Calculated properties

Formula	Symmetry	Case	Functional	Remark	Result
Al<sub>2</sub>GeS	I-42d, tetragonal	electron transport	HSE06+SOC	-	S at carrier concentration 1e+18 cm⁻³ and T = 600 K -524 μV/K; S at carrier concentration 1e+19 cm⁻³ and T = 600 K -329 μV/K; S at carrier concentration 1e+20 cm⁻³ and T = 600 K -157 μV/K; S at carrier concentration 1e+21 cm⁻³ and T = 600 K -51 μV/K
SiAsSe3	R-3	electrons	HSE06+SOC	-	S at carrier concentration 1e+18 cm⁻³ and T = 600 K -663 μV/K; S at carrier concentration 1e+19 cm⁻³ and T = 600 K -465 μV/K; S at carrier concentration 1e+20 cm⁻³ and T = 600 K -271 μV/K; S at carrier concentration 1e+21 cm⁻³ and T = 600 K -105 μV/K
PZO	Pbam, orthorhombic	electron transport	r2SCAN+SOC	-	S at carrier concentration 1e+18 cm⁻³ and T = 600 K -493 μV/K; S at carrier concentration 1e+19 cm⁻³ and T = 600 K -299 μV/K; S at carrier concentration 1e+20 cm⁻³ and T = 600 K -139 μV/K; S at carrier concentration 1e+21 cm⁻³ and T = 600 K -45 μV/K
AlIn<sub>3</sub>Sb<sub>4</sub>	P-43m, cubic	p-type transport	HSE06+SOC	-	S at carrier concentration 1e+18 cm⁻³ and T = 600 K 511 μV/K; S at carrier concentration 1e+19 cm⁻³ and T = 600 K 317 μV/K; S at carrier concentration 1e+20 cm⁻³ and T = 600 K 143 μV/K; S at carrier concentration 1e+21 cm⁻³ and T = 600 K 53 μV/K
HfZrO4	P-1	electrons	r2SCAN+SOC	-	S at carrier concentration 1e+18 cm⁻³ and T = 600 K -691 μV/K; S at carrier concentration 1e+19 cm⁻³ and T = 600 K -493 μV/K; S at carrier concentration 1e+20 cm⁻³ and T = 600 K -298 μV/K; S at carrier concentration 1e+21 cm⁻³ and T = 600 K -126 μV/K
Rb2UO2Cl4·2H2O	P-1	holes	r2SCAN+SOC	The holes are so heavy that they may hop rather than move in bands, which the calculation assumes	S at carrier concentration 1e+18 cm⁻³ and T = 600 K 734 μV/K; S at carrier concentration 1e+19 cm⁻³ and T = 600 K 536 μV/K; S at carrier concentration 1e+20 cm⁻³ and T = 600 K 337 μV/K; S at carrier concentration 1e+21 cm⁻³ and T = 600 K 133 μV/K
ClLi<sub>4</sub>N	R-3m, rhombohedral	p-type transport	r2SCAN+SOC	-	S at carrier concentration 1e+18 cm⁻³ and T = 600 K 727 μV/K; S at carrier concentration 1e+19 cm⁻³ and T = 600 K 528 μV/K; S at carrier concentration 1e+20 cm⁻³ and T = 600 K 330 μV/K; S at carrier concentration 1e+21 cm⁻³ and T = 600 K 136 μV/K
tricalcium arsenate	R-3m, rhombohedral	p-type transport	r2SCAN+SOC	-	S at carrier concentration 1e+18 cm⁻³ and T = 600 K 821 μV/K; S at carrier concentration 1e+19 cm⁻³ and T = 600 K 622 μV/K; S at carrier concentration 1e+20 cm⁻³ and T = 600 K 425 μV/K; S at carrier concentration 1e+21 cm⁻³ and T = 600 K 231 μV/K
HgMgO<sub>2</sub>	R-3m, rhombohedral	electron transport	HSE06+SOC	-	S at carrier concentration 1e+18 cm⁻³ and T = 600 K -647 μV/K; S at carrier concentration 1e+19 cm⁻³ and T = 600 K -449 μV/K; S at carrier concentration 1e+20 cm⁻³ and T = 600 K -254 μV/K; S at carrier concentration 1e+21 cm⁻³ and T = 600 K -85 μV/K
CuHg2InS4	Pmn21	holes	HSE06+SOC	-	S at carrier concentration 1e+18 cm⁻³ and T = 600 K 663 μV/K; S at carrier concentration 1e+19 cm⁻³ and T = 600 K 469 μV/K; S at carrier concentration 1e+20 cm⁻³ and T = 600 K 276 μV/K; S at carrier concentration 1e+21 cm⁻³ and T = 600 K 111 μV/K
marcasite iron(II) disulfide	-	p-type transport	r2SCAN+SOC	The undoped crystal's own electrons and holes change the coefficient by 10 μV/K or more up to 10¹⁸ per cm³ at 900 K, and the second set's often at heavier doping and lower temperature too. Those values hang on the gap, and on giving electrons and holes the same relaxation time. r2SCAN usually makes a gap too narrow. HSE06 gives these bands a gap of 2.23 eV	S at carrier concentration 1e+18 cm⁻³ and T = 600 K 776 μV/K; S at carrier concentration 1e+19 cm⁻³ and T = 600 K 578 μV/K; S at carrier concentration 1e+20 cm⁻³ and T = 600 K 384 μV/K; S at carrier concentration 1e+21 cm⁻³ and T = 600 K 216 μV/K
F<sub>2</sub>H<sub>4</sub>N<sub>2</sub>Sn	C2/m, monoclinic	p-type transport	HSE06+SOC	-	S at carrier concentration 1e+18 cm⁻³ and T = 600 K 748 μV/K; S at carrier concentration 1e+19 cm⁻³ and T = 600 K 550 μV/K; S at carrier concentration 1e+20 cm⁻³ and T = 600 K 352 μV/K; S at carrier concentration 1e+21 cm⁻³ and T = 600 K 152 μV/K
Li3RhH4	Cmcm	electrons	r2SCAN+SOC	The undoped crystal's own electrons and holes change the coefficient by 10 μV/K or more up to 10¹⁹ per cm³ at 600 K and up to 10¹⁹ at 900 K, and the second set's often at heavier doping and lower temperature too. Those values hang on the gap, and on giving electrons and holes the same relaxation time. r2SCAN usually makes a gap too narrow. HSE06 gives these bands a gap of 1.00 eV	S at carrier concentration 1e+18 cm⁻³ and T = 600 K -250 μV/K; S at carrier concentration 1e+19 cm⁻³ and T = 600 K -364 μV/K; S at carrier concentration 1e+20 cm⁻³ and T = 600 K -198 μV/K; S at carrier concentration 1e+21 cm⁻³ and T = 600 K -80 μV/K
zinc cyanamide	I-42d, tetragonal	electron transport	HSE06+SOC	-	S at carrier concentration 1e+18 cm⁻³ and T = 600 K -552 μV/K; S at carrier concentration 1e+19 cm⁻³ and T = 600 K -355 μV/K; S at carrier concentration 1e+20 cm⁻³ and T = 600 K -170 μV/K; S at carrier concentration 1e+21 cm⁻³ and T = 600 K -53 μV/K
Cd<sub>5</sub>S<sub>4</sub>Te	I-4m2, tetragonal	electron transport	r2SCAN+SOC	The undoped crystal's own electrons and holes change the coefficient by 10 μV/K or more up to 10¹⁸ per cm³ at 900 K, and the second set's often at heavier doping and lower temperature too. Those values hang on the gap, and on giving electrons and holes the same relaxation time. r2SCAN usually makes a gap too narrow. HSE06 gives these bands a gap of 1.21 eV	S at carrier concentration 1e+18 cm⁻³ and T = 600 K -333 μV/K; S at carrier concentration 1e+19 cm⁻³ and T = 600 K -155 μV/K; S at carrier concentration 1e+20 cm⁻³ and T = 600 K -50 μV/K
Ba<sub>4</sub>BiOP	I4mm, tetragonal	p-type transport	r2SCAN+SOC	The undoped crystal's own electrons and holes change the coefficient by 10 μV/K or more up to 10¹⁸ per cm³ at 600 K and up to 10¹⁹ at 900 K, and the second set's often at heavier doping and lower temperature too. Those values hang on the gap, and on giving electrons and holes the same relaxation time. r2SCAN usually makes a gap too narrow. HSE06 gives these bands a gap of 0.69 eV	S at carrier concentration 1e+18 cm⁻³ and T = 600 K 446 μV/K; S at carrier concentration 1e+19 cm⁻³ and T = 600 K 280 μV/K; S at carrier concentration 1e+20 cm⁻³ and T = 600 K 119 μV/K; S at carrier concentration 1e+21 cm⁻³ and T = 600 K 43 μV/K
ScSrTe<sub>4</sub>Y	P2/m, monoclinic	p-type transport	r2SCAN+SOC	The undoped crystal's own electrons and holes change the coefficient by 10 μV/K or more up to 10¹⁸ per cm³ at 600 K and up to 10¹⁹ at 900 K, and the second set's often at heavier doping and lower temperature too. Those values hang on the gap, and on giving electrons and holes the same relaxation time. r2SCAN usually makes a gap too narrow. HSE06 gives these bands a gap of 0.73 eV	S at carrier concentration 1e+18 cm⁻³ and T = 600 K 264 μV/K; S at carrier concentration 1e+19 cm⁻³ and T = 600 K 268 μV/K; S at carrier concentration 1e+20 cm⁻³ and T = 600 K 123 μV/K; S at carrier concentration 1e+21 cm⁻³ and T = 600 K 42 μV/K
AgIn2AsS2	I-4m2	electrons	HSE06+SOC	-	S at carrier concentration 1e+18 cm⁻³ and T = 600 K -300 μV/K; S at carrier concentration 1e+19 cm⁻³ and T = 600 K -131 μV/K; S at carrier concentration 1e+20 cm⁻³ and T = 600 K -45 μV/K
barium samarium niobate	Fm-3m, cubic	p-type transport	HSE	-	S at carrier concentration 1e+18 cm⁻³ and T = 600 K 825 μV/K; S at carrier concentration 1e+19 cm⁻³ and T = 600 K 627 μV/K; S at carrier concentration 1e+20 cm⁻³ and T = 600 K 429 μV/K; S at carrier concentration 1e+21 cm⁻³ and T = 600 K 233 μV/K
Ba2CuO2F	R-3m	electrons	r2SCAN+SOC	-	S at carrier concentration 1e+18 cm⁻³ and T = 600 K -722 μV/K; S at carrier concentration 1e+19 cm⁻³ and T = 600 K -524 μV/K; S at carrier concentration 1e+20 cm⁻³ and T = 600 K -327 μV/K; S at carrier concentration 1e+21 cm⁻³ and T = 600 K -145 μV/K
BaCClNS	P2<sub>1</sub>/m, monoclinic	p-type transport	HSE06+SOC	-	S at carrier concentration 1e+18 cm⁻³ and T = 600 K 766 μV/K; S at carrier concentration 1e+19 cm⁻³ and T = 600 K 568 μV/K; S at carrier concentration 1e+20 cm⁻³ and T = 600 K 371 μV/K; S at carrier concentration 1e+21 cm⁻³ and T = 600 K 187 μV/K
Ba<sub>2</sub>Li<sub>3</sub>N<sub>4</sub>Nb	C2/c, monoclinic	p-type transport	HSE06+SOC	-	S at carrier concentration 1e+18 cm⁻³ and T = 600 K 793 μV/K; S at carrier concentration 1e+19 cm⁻³ and T = 600 K 594 μV/K; S at carrier concentration 1e+20 cm⁻³ and T = 600 K 396 μV/K; S at carrier concentration 1e+21 cm⁻³ and T = 600 K 200 μV/K
Ga<sub>2</sub>SrTe<sub>4</sub>	I422, tetragonal	electron transport	HSE06+SOC	-	S at carrier concentration 1e+18 cm⁻³ and T = 600 K -389 μV/K; S at carrier concentration 1e+19 cm⁻³ and T = 600 K -200 μV/K; S at carrier concentration 1e+20 cm⁻³ and T = 600 K -64 μV/K
Ba<sub>3</sub>OSn	Imma, orthorhombic	p-type transport	r2SCAN+SOC	The undoped crystal's own electrons and holes change the coefficient by 10 μV/K or more up to 10¹⁹ per cm³ at 300 K, up to 10²⁰ at 600 K and up to 10²⁰ at 900 K, and the second set's often at heavier doping and lower temperature too. Those values hang on the gap, and on giving electrons and holes the same relaxation time. r2SCAN can close a real gap	S at carrier concentration 1e+18 cm⁻³ and T = 600 K 29 μV/K; S at carrier concentration 1e+19 cm⁻³ and T = 600 K 51 μV/K; S at carrier concentration 1e+20 cm⁻³ and T = 600 K 99 μV/K; S at carrier concentration 1e+21 cm⁻³ and T = 600 K 69 μV/K
BaCaCr2O8	P-3m1	electrons	r2SCAN+SOC	-	S at carrier concentration 1e+18 cm⁻³ and T = 600 K -831 μV/K; S at carrier concentration 1e+19 cm⁻³ and T = 600 K -633 μV/K; S at carrier concentration 1e+20 cm⁻³ and T = 600 K -434 μV/K; S at carrier concentration 1e+21 cm⁻³ and T = 600 K -237 μV/K
WCaSrBaO$_{6}$	P$\bar{1}$	CB electrons	HSE06+SOC	-	S at carrier concentration 1e+18 cm⁻³ and T = 600 K -693 μV/K; S at carrier concentration 1e+19 cm⁻³ and T = 600 K -495 μV/K; S at carrier concentration 1e+20 cm⁻³ and T = 600 K -302 μV/K; S at carrier concentration 1e+21 cm⁻³ and T = 600 K -134 μV/K
CoCuS<sub>4</sub>Zr	Imma, orthorhombic	p-type transport	r2SCAN+SOC	The undoped crystal's own electrons and holes change the coefficient by 10 μV/K or more up to 10¹⁸ per cm³ at 300 K, up to 10²⁰ at 600 K and up to 10²⁰ at 900 K, and the second set's often at heavier doping and lower temperature too. Those values, of which some even have their sign reversed, hang on the gap, and on giving electrons and holes the same relaxation time. r2SCAN usually makes a gap too narrow	S at carrier concentration 1e+18 cm⁻³ and T = 600 K -22 μV/K; S at carrier concentration 1e+19 cm⁻³ and T = 600 K 116 μV/K; S at carrier concentration 1e+20 cm⁻³ and T = 600 K 280 μV/K; S at carrier concentration 1e+21 cm⁻³ and T = 600 K 120 μV/K
Cu<sub>2</sub>Se<sub>2</sub>SnTe<sub>2</sub>Zn	Fmm2, orthorhombic	p-type transport	r2SCAN+SOC	The undoped crystal's own electrons and holes change the coefficient by 10 μV/K or more up to 10²⁰ per cm³ at 300 K, up to 10²⁰ at 600 K and up to 10²¹ at 900 K, and the second set's often at heavier doping and lower temperature too. Those values hang on the overlap, and on giving electrons and holes the same relaxation time. r2SCAN can close a real gap. HSE06 gives these bands a gap of 0.19 eV	S at carrier concentration 1e+18 cm⁻³ and T = 600 K 13 μV/K; S at carrier concentration 1e+19 cm⁻³ and T = 600 K 18 μV/K; S at carrier concentration 1e+20 cm⁻³ and T = 600 K 54 μV/K; S at carrier concentration 1e+21 cm⁻³ and T = 600 K 91 μV/K
Au<sub>2</sub>P<sub>4</sub>Sr	Fddd, orthorhombic	p-type transport	r2SCAN+SOC	The undoped crystal's own electrons and holes change the coefficient by 10 μV/K or more up to 10¹⁸ per cm³ at 300 K, up to 10¹⁹ at 600 K and up to 10²⁰ at 900 K, and the second set's often at heavier doping and lower temperature too. Those values hang on the gap, and on giving electrons and holes the same relaxation time. r2SCAN usually makes a gap too narrow. HSE06 gives these bands a gap of 0.45 eV	S at carrier concentration 1e+18 cm⁻³ and T = 600 K 87 μV/K; S at carrier concentration 1e+19 cm⁻³ and T = 600 K 184 μV/K; S at carrier concentration 1e+20 cm⁻³ and T = 600 K 180 μV/K; S at carrier concentration 1e+21 cm⁻³ and T = 600 K 34 μV/K
molybdenum ditelluride	P-6m2, hexagonal	electron transport	r2SCAN+SOC	The undoped crystal's own electrons and holes change the coefficient by 10 μV/K or more up to 10¹⁸ per cm³ at 900 K, and the second set's often at heavier doping and lower temperature too. Those values hang on the gap, and on giving electrons and holes the same relaxation time. r2SCAN usually makes a gap too narrow. HSE06 gives these bands a gap of 1.25 eV	S at carrier concentration 1e+18 cm⁻³ and T = 600 K -734 μV/K; S at carrier concentration 1e+19 cm⁻³ and T = 600 K -536 μV/K; S at carrier concentration 1e+20 cm⁻³ and T = 600 K -339 μV/K; S at carrier concentration 1e+21 cm⁻³ and T = 600 K -153 μV/K
perovskite cesium cadmium fluoride	-	electron transport	r2SCAN+SOC	-	S at carrier concentration 1e+18 cm⁻³ and T = 600 K -474 μV/K; S at carrier concentration 1e+19 cm⁻³ and T = 600 K -279 μV/K; S at carrier concentration 1e+20 cm⁻³ and T = 600 K -110 μV/K
palladium(II) selenide	P4<sub>2</sub>/m, tetragonal	electron transport	r2SCAN+SOC	The undoped crystal's own electrons and holes change the coefficient by 10 μV/K or more up to 10²⁰ per cm³ at 300 K, up to 10²⁰ at 600 K and up to 10²⁰ at 900 K, and the second set's often at heavier doping and lower temperature too. Those values, of which some even have their sign reversed, hang on the overlap, and on giving electrons and holes the same relaxation time. r2SCAN can close a real gap. HSE06 gives these bands a gap of 0.29 eV	S at carrier concentration 1e+18 cm⁻³ and T = 600 K -9 μV/K; S at carrier concentration 1e+19 cm⁻³ and T = 600 K -13 μV/K; S at carrier concentration 1e+20 cm⁻³ and T = 600 K -45 μV/K; S at carrier concentration 1e+21 cm⁻³ and T = 600 K -64 μV/K